r2SCAN+rVV10 predicts that the CaSe(100) (Fm-3m)/InP(100) (F-43m) interface has an ideal work of separation (W_sep) of 0.871 J/m², a shortest nearest-neighbour distance across the interface of 2.95 angstrom and an interface dipole (ID) of -1.03 eV.
DFT (r2SCAN) predicts that PrMg [Pm-3m] has a Bader volume averaged over Pr sites of 31.5 Å^3 and a Bader volume averaged over Mg sites of 28.9 Å^3.
DFT (r2SCAN) gives La5RuAg2 [#55] an optical absorption per unit volume of a small spherical particle in water between 400 and 700 nm of 20 μm²/μm³ and an optical absorption per unit volume of a small spherical particle in water between 700 and 1350 nm of 5.3 μm²/μm³.
DFT (r2SCAN) gives CaIrSn2 [#63] (remark: metallic, and in good metals electrons carry most of the heat) an electronic heat conductivity λe at 300 K by the Wiedemann–Franz–Lorenz law of 34 W/mK, a Pugh's ratio B/G of 1.95, a longitudinal sound velocity of 4.04 km s⁻¹, a speed of sound (transverse waves) of 2.23 km s⁻¹, a Debye-averaged speed of sound of 2.48 km s⁻¹, a characteristic Debye temperature Θ of 263 K and a κL,min of 0.60 W/mK.